Calculated properties

According to r2SCAN+rVV10, K2GeAs2 in Ibam has a K-site Vzz of 2.19 ×10²¹ V/m², an electric field gradient asymmetry η at the potassium nucleus of 0.46, an unsigned quadrupole coupling constant (QCC) of K of 3.20 MHz, a position of the highest-frequency peak in the potassium NQR spectrum of 1.65 MHz, a Ge-site Vzz of 0.75 ×10²¹ V/m² and an electric field gradient asymmetry η at the germanium nucleus of 0.59.
At the r2SCAN meta-GGA level, RbVO2(SO4) in P212121 shows a Rb-site Vzz of 1.61 ×10²¹ V/m², an electric field gradient asymmetry η at the rubidium nucleus of 0.91, an unsigned quadrupole coupling constant (QCC) of Rb of 5.20 MHz, a position of the highest-frequency peak in the rubidium NQR spectrum of 2.94 MHz, a V-site Vzz of 3.89 ×10²¹ V/m² and an electric field gradient asymmetry η at the vanadium nucleus of 0.60.
At the r2SCAN+rVV10 level, ordered K0.5Na0.5InBr2 in P2/m shows a K-site Vzz of -0.47 ×10²¹ V/m², an electric field gradient asymmetry η at the potassium nucleus of 0.45, an unsigned quadrupole coupling constant (QCC) of K of 0.687 MHz, a position of the highest-frequency peak in the potassium NQR spectrum of 0.355 MHz, a Na-site Vzz of 0.107 ×10²¹ V/m² and an electric field gradient asymmetry η at the sodium nucleus of 0.11.
At the r2SCAN meta-GGA level, the V-Ir-Ga compound VIr5Ga4 in P4/mmm shows a V-site Vzz of 0.69 ×10²¹ V/m², an electric field gradient asymmetry η at the vanadium nucleus of 0.19, an unsigned quadrupole coupling constant (QCC) of V of 0.867 MHz and a position of the highest-frequency peak in the vanadium NQR spectrum of 0.185 MHz.
According to r2SCAN+rVV10, C28H18Eu2N4O16S2 in P-1 has a S-site Vzz of 2.88 ×10²¹ V/m², an electric field gradient asymmetry η at the sulfur nucleus of 0.41, an unsigned quadrupole coupling constant (QCC) of S of 4.83 MHz and a position of the highest-frequency peak in the sulfur NQR spectrum of 2.48 MHz.
At the r2SCAN+rVV10 level, CsRb2CaBr5 (cesium rubidium calcium bromide) in Immm shows a Cs-site Vzz of 3.40 ×10²¹ V/m², an electric field gradient asymmetry η at the cesium nucleus of 0.73, an unsigned quadrupole coupling constant (QCC) of Cs of 0.282 MHz, a position of the highest-frequency peak in the cesium NQR spectrum of 0.057 MHz, a Rb-site Vzz of -2.71 ×10²¹ V/m² and an electric field gradient asymmetry η at the rubidium nucleus of 0.16.
At the r2SCAN meta-GGA level, NaZnF3 (sodium zinc fluoride) in Pnma shows a Na-site Vzz of -0.64 ×10²¹ V/m², an electric field gradient asymmetry η at the sodium nucleus of 0.53, an unsigned quadrupole coupling constant (QCC) of Na of 1.61 MHz, a position of the highest-frequency peak in the sodium NQR spectrum of 0.841 MHz, a Zn-site Vzz of 0.44 ×10²¹ V/m² and an electric field gradient asymmetry η at the zinc nucleus of 0.88.
At the r2SCAN meta-GGA level, the Pd-Cu-Ga compound Pd6CuGa2 in P42/mnm shows a Cu-site Vzz of 1.25 ×10²¹ V/m², an electric field gradient asymmetry η at the copper nucleus of 0.47, an unsigned quadrupole coupling constant (QCC) of Cu of 6.66 MHz, a position of the highest-frequency peak in the copper NQR spectrum of 3.45 MHz, a Ga-site Vzz of -1.65 ×10²¹ V/m² and an electric field gradient asymmetry η at the gallium nucleus of 0.27.
According to r2SCAN meta-GGA, ordered Zr4.5Ti0.5In in P4/mmm has a Ti-site Vzz of -2.17 ×10²¹ V/m², an electric field gradient asymmetry η at the titanium nucleus of 0.00, an unsigned quadrupole coupling constant (QCC) of Ti of 12.9 MHz, a position of the highest-frequency peak in the titanium NQR spectrum of 2.77 MHz, an In-site Vzz of 2.58 ×10²¹ V/m² and an electric field gradient asymmetry η at the indium nucleus of 0.00.
At the r2SCAN meta-GGA level, HfWMn in Imma shows a Mn-site Vzz of -2.63 ×10²¹ V/m², an electric field gradient asymmetry η at the manganese nucleus of 0.52, an unsigned quadrupole coupling constant (QCC) of Mn of 21.0 MHz and a position of the highest-frequency peak in the manganese NQR spectrum of 6.01 MHz.
According to r2SCAN meta-GGA, MgFe2NiC in P4/mmm has a Ni-site Vzz of 1.00 ×10²¹ V/m², an electric field gradient asymmetry η at the nickel nucleus of 0.44, an unsigned quadrupole coupling constant (QCC) of Ni of 3.91 MHz, a position of the highest-frequency peak in the nickel NQR spectrum of 2.02 MHz, a C-site Vzz of -0.41 ×10²¹ V/m² and an electric field gradient asymmetry η at the carbon nucleus of 0.82.
According to r2SCAN meta-GGA, Ca8In2Si (calcium indium silicide) in Immm has an In-site Vzz of -8.01 ×10²¹ V/m², an unsigned quadrupole coupling constant (QCC) of In of 149 MHz and a position of the highest-frequency peak in the indium NQR spectrum of 24.9 MHz.
At the r2SCAN meta-GGA level, Zr2TaGa2 in P4/mbm shows a Zr-site Vzz of 0.94 ×10²¹ V/m², an electric field gradient asymmetry η at the zirconium nucleus of 0.04, an unsigned quadrupole coupling constant (QCC) of Zr of 4.02 MHz, a position of the highest-frequency peak in the zirconium NQR spectrum of 1.20 MHz, a Ta-site Vzz of 16.2 ×10²¹ V/m² and an electric field gradient asymmetry η at the tantalum nucleus of 0.00.
At the r2SCAN meta-GGA level, Ru3Al2B2 in Cmmm shows an Al-site Vzz of 0.41 ×10²¹ V/m², an electric field gradient asymmetry η at the aluminum nucleus of 0.41, an unsigned quadrupole coupling constant (QCC) of Al of 1.47 MHz, a position of the highest-frequency peak in the aluminum NQR spectrum of 0.428 MHz, a B-site Vzz of -0.45 ×10²¹ V/m² and an electric field gradient asymmetry η at the boron nucleus of 0.40.
According to r2SCAN meta-GGA, the La-Fe-Sn compound LaFeSn3 in I4mm has a La-site Vzz of -1.04 ×10²¹ V/m², an electric field gradient asymmetry η at the lanthanum nucleus of 0.00, an unsigned quadrupole coupling constant (QCC) of La of 5.17 MHz, a position of the highest-frequency peak in the lanthanum NQR spectrum of 1.11 MHz, a Fe-site Vzz of 0.71 ×10²¹ V/m² and an electric field gradient asymmetry η at the iron nucleus of 0.00.
According to r2SCAN meta-GGA, CaAg2V4O12 (calcium silver vanadium oxide) in P4/nbm has an Ag-site Vzz of 3.64 ×10²¹ V/m², an electric field gradient asymmetry η at the silver nucleus of 0.16, a Ca-site Vzz of 1.33 ×10²¹ V/m², an electric field gradient asymmetry η at the calcium nucleus of 0.00, an unsigned quadrupole coupling constant (QCC) of Ca of 1.31 MHz and a position of the highest-frequency peak in the calcium NQR spectrum of 0.281 MHz.
At the r2SCAN meta-GGA level, CrFe2PtN (chromium iron platinum nitride) in P4/mmm shows a N-site Vzz of -2.06 ×10²¹ V/m², an electric field gradient asymmetry η at the nitrogen nucleus of 0.00, an unsigned quadrupole coupling constant (QCC) of N of 1.02 MHz and a position of the highest-frequency peak in the nitrogen NQR spectrum of 0.764 MHz.
According to r2SCAN meta-GGA, the Y-Cu-In compound Y2Cu3In in Fmmm has an In-site Vzz of 14.3 ×10²¹ V/m², an electric field gradient asymmetry η at the indium nucleus of 0.20, an unsigned quadrupole coupling constant (QCC) of In of 266 MHz and a position of the highest-frequency peak in the indium NQR spectrum of 44.2 MHz.
According to r2SCAN meta-GGA, AgAu4Sb (silver gold antimonide) in Cmmm has an Ag-site Vzz of -4.70 ×10²¹ V/m², an electric field gradient asymmetry η at the silver nucleus of 0.54, a Sb-site Vzz of 1.20 ×10²¹ V/m², an electric field gradient asymmetry η at the antimony nucleus of 0.24, an unsigned quadrupole coupling constant (QCC) of Sb of 15.7 MHz and a position of the highest-frequency peak in the antimony NQR spectrum of 4.67 MHz.
According to r2SCAN meta-GGA, Cu3AlTe4 (copper aluminum telluride) in P-43m has a Cu-site Vzz of 0.26 ×10²¹ V/m², an electric field gradient asymmetry η at the copper nucleus of 0.00, an unsigned quadrupole coupling constant (QCC) of Cu of 1.36 MHz, a position of the highest-frequency peak in the copper NQR spectrum of 0.681 MHz, an Al-site Vzz of 0.00 ×10²¹ V/m² and a Te-site Vzz of 10.3 ×10²¹ V/m².
According to r2SCAN meta-GGA, Ni3Sn-type LaAl3 has a La-site Vzz of -0.49 ×10²¹ V/m², an electric field gradient asymmetry η at the lanthanum nucleus of 0.00, an unsigned quadrupole coupling constant (QCC) of La of 2.42 MHz, a position of the highest-frequency peak in the lanthanum NQR spectrum of 0.518 MHz, an Al-site Vzz of -0.22 ×10²¹ V/m² and an electric field gradient asymmetry η at the aluminum nucleus of 0.43.
At the r2SCAN meta-GGA level, HfCuB (hafnium copper boride) in Cmcm shows a Hf-site Vzz of -6.96 ×10²¹ V/m², an electric field gradient asymmetry η at the hafnium nucleus of 0.41, an unsigned quadrupole coupling constant (QCC) of Hf of 567 MHz, a position of the highest-frequency peak in the hafnium NQR spectrum of 119 MHz, a Cu-site Vzz of -1.38 ×10²¹ V/m² and an electric field gradient asymmetry η at the copper nucleus of 0.86.
According to r2SCAN meta-GGA, Mo2FeB2 (molybdenum iron boride) in Immm has a B-site Vzz of -0.27 ×10²¹ V/m², an electric field gradient asymmetry η at the boron nucleus of 0.63, an unsigned quadrupole coupling constant (QCC) of B of 0.265 MHz and a position of the highest-frequency peak in the boron NQR spectrum of 0.141 MHz.
At the r2SCAN meta-GGA level, Sc6MgPd5 in Immm shows a Mg-site Vzz of -0.28 ×10²¹ V/m², an electric field gradient asymmetry η at the magnesium nucleus of 0.14, an unsigned quadrupole coupling constant (QCC) of Mg of 1.37 MHz and a position of the highest-frequency peak in the magnesium NQR spectrum of 0.409 MHz.